We ran GW (G0W0@r²SCAN) on chalcopyrite AGS (I4̄2d) and found that its theoretical band gap is 2.35 eV. When it is measured, the band gap is 2.75 eV (chalcopyrite).
We ran r2SCAN meta-GGA on Y₂NiRh₃Ge₄ (P4̄m2) and found that its field gradient Vzz (Y) is -2.43 ×10²¹ V/m², its field gradient's asymmetry (Y) is 0.25, its field gradient Vzz (Ni) is -3.22 ×10²¹ V/m², its field gradient's asymmetry (Ni) is 0.00, its quadrupole coupling size (Ni) is 12.6 MHz and its highest NQR line (Ni) is 6.31 MHz.
When RbLuS₂ (R3̄m) is calculated with r²SCAN+rVV10, the field gradient Vzz (Rb) is -7.90 ×10²¹ V/m², the field gradient's asymmetry (Rb) is 0.00, the quadrupole coupling size (Rb) is 25.5 MHz, the highest NQR line (Rb) is 12.7 MHz, the field gradient Vzz (Lu) is 4.15 ×10²¹ V/m² and the field gradient's asymmetry (Lu) is 0.00.
When free holes in Y₄Hf₃O₁₂ (P1̄) is calculated with r²SCAN + spin-orbit coupling (remark: The holes are so heavy that they may hop rather than move in bands, which the calculation assumes), the Seebeck coefficient at 300 K (doping 1e+18 per cm³) is 753 μV/K, the Seebeck coefficient at 300 K (doping 1e+19 per cm³) is 554 μV/K, the Seebeck coefficient at 300 K (doping 1e+20 per cm³) is 356 μV/K and the Seebeck coefficient at 300 K (doping 1e+21 per cm³) is 162 μV/K.
We ran r2SCAN meta-GGA on MAX-phase V₂GaN and found that its permittivity at 633 nm (ε1) is 4.6 and its permittivity at 633 nm (ε2) is 21.
When Sr3Ni4Sn4 (Immm) is calculated with r2SCAN meta-GGA, the states at the Fermi level per eV per atom of its element (Sr 4d) is 0.43, the states at the Fermi level per eV per atom of its element (Ni 3d) is 0.73, the states at the Fermi level per eV per atom of its element (Sn 5s) is 0.031 and the states at the Fermi level per eV per atom of its element (Sn 5p) is 0.62.
We ran r2SCAN meta-GGA on TmRu₂Ge₂ (I4/mmm) and found that its permittivity at 633 nm (ε1) is 5.6 and its permittivity at 633 nm (ε2) is 16.
We ran PBEsol+D3 on LiSrAs (P6̄m2) and found that its lowest optical phonon at the zone centre (negative if imaginary) is 95.21 cm⁻¹.
When BaSrCa₂ (Cmcm) is calculated with r2SCAN meta-GGA, the bulk modulus is 13 GPa.
When GaTe (gallium(II) telluride) (R3m) is calculated with r²SCAN+rVV10, the electron mass (in the ab plane) is 0.25 m_e and the electron mass (along c) is 0.31 m_e.
When V6Mn5Ni (Immm) is calculated with r2SCAN meta-GGA, the energy of formation is -0.17 eV per atom.
We ran r2SCAN meta-GGA on ScTi₂Co₂ (I4/mmm) and found that its reflectance (450 nm) is 53 %, its reflectance (550 nm) is 53 %, its reflectance (633 nm) is 53 % and its reflectance (650 nm) is 53 %.
When Ba₂AlNbO₆ (barium aluminum niobate) (R3̄m) is calculated with r2SCAN meta-GGA, the energy above hull is 37 meV/atom, the cohesive energy is 6.31 eV/atom and the density is 6.06 g/cm³.
When LuHCl (R3̄m) is calculated with r²SCAN + spin-orbit coupling (remark: The undoped crystal's own electrons and holes change the coefficient by 10 μV/K or more up to 10²⁰ per cm³ at 300 K, up to 10²⁰ at 600 K and up to 10²⁰ at 900 K, and the second set's often at heavier doping and lower temperature too. Those values, of which some even have their sign reversed, hang on the overlap, and on giving electrons and holes the same relaxation time. r2SCAN can close a real gap. HSE06 gives these bands no gap), the undoped Seebeck coefficient (a, 300 K) is -23 μV/K, the undoped Seebeck coefficient (a, 600 K) is -32 μV/K, the undoped Seebeck coefficient (a, 900 K) is -34 μV/K, the undoped Seebeck coefficient (c, 300 K) is -36 μV/K, the undoped Seebeck coefficient (c, 600 K) is -72 μV/K and the undoped Seebeck coefficient (c, 900 K) is -95 μV/K.
When Rb₃K₄O₄ (Amm2) is calculated with r2SCAN meta-GGA, the magnetisation is 0.046 T and the spin polarisation at Fermi level is -100 %.
When the V_Hf–V_O pair in m-hafnium dioxide is calculated with r2SCAN meta-GGA (remark: the host may rearrange around v_Hf–v_O(+2); a lower state of v_Hf–v_O(+2) may be missing; the host may rearrange around v_Hf(0)), the binding energy (positive if they attract) (v_Hf(0) + v_O(+2) → v_Hf–v_O(+2)) is 0.75 eV.